CaN₆Pu₂Sr₃ (C2/m, No. 12); DFT (r2SCAN); energy above hull: 0.0 meV/atom; cohesive energy: 4.75 eV/atom; density: 7.38 g/cm³; formation energy with spin-orbit coupling: -1.244 eV/atom
GaSiZr₄ (P4/mcc, No. 124); DFT (r2SCAN); plasma frequency: 3.56 eV; rms Fermi velocity: 3.63 ×10⁵ m/s; resistivity times mean free path: 14.9 ×10⁻¹⁶ Ω m²; lowest plasma frequency: 3.23 eV; highest plasma frequency: 4.13 eV; resistivity times mean free path along best axis: 12.1 ×10⁻¹⁶ Ω m²
O₈SrTiV₂ (C2/m, No. 12); DFT (r2SCAN); shear modulus: 36.2 GPa; Young's modulus: 90.9 GPa; Poisson ratio: 0.26; density: 3.52 g/cm³; hydrostatic bulk modulus: 52.3 GPa; universal anisotropy index: 1.4
AlMg₅Pd₄ (P4/mmm, No. 123); DFT (r2SCAN); unscreened plasma energy of free electrons: 6.06 eV; least unscreened plasma energy over polarisations: 5.68 eV; lowest plasmon: 7.94 eV; plasmonic quality −ε1/ε2 at 633 nm: 1.1; sunlight absorbed by an opaque piece: 24 %; daylight through a 10 nm film: 31 %
Ca3CdS4 (P4/mmm); hybrid DFT (HSE06); computed least direct gap: 2.84 eV; computed band gap with spin-orbit coupling: 2.55 eV
Ca₂O₁₀Si₂SnTi (P-1, No. 2), substitutional Cr on the Sn site (Cr_Sn); r²SCAN with HSE06 band edges; zero phonon line (hole capture at charge -1): 2.63 eV; relaxation energy (hole capture at charge -1): 0.97 eV; mean phonon energy (hole capture at charge -1): 95 meV; lower bound on the Huang Rhys factor (hole capture at charge -1): 10.3; classical barrier to nonradiative capture (hole capture at charge -1): 0.71 eV; emission peak if radiative (hole capture at charge -1): 1.66 eV
CuInSiTe₄ (I-4, No. 82), electrons in the conduction band; r²SCAN with spin–orbit coupling (remark: The undoped crystal's own electrons and holes change the coefficient by 10 μV/K or more up to 10¹⁸ per cm³ at 900 K, and the second set's often at heavier doping and lower temperature too. Those values hang on the gap, and on giving electrons and holes the same relaxation time. r2SCAN usually makes a gap too narrow. HSE06 gives these bands a gap of 1.51 eV); Seebeck coefficient at 900 K (doping 1e+18 per cm³): -664 μV/K; Seebeck coefficient at 900 K (doping 1e+19 per cm³): -497 μV/K; Seebeck coefficient at 900 K (doping 1e+20 per cm³): -303 μV/K; Seebeck coefficient at 900 K (doping 1e+21 per cm³): -136 μV/K
Zr3TiO8 (I-42m), electrons; r²SCAN with spin–orbit coupling; highest power factor over relaxation time (300 K): 12 ×10¹⁰ W/(m K² s); highest power factor over relaxation time (600 K): 23 ×10¹⁰ W/(m K² s); highest power factor over relaxation time (900 K): 26 ×10¹⁰ W/(m K² s)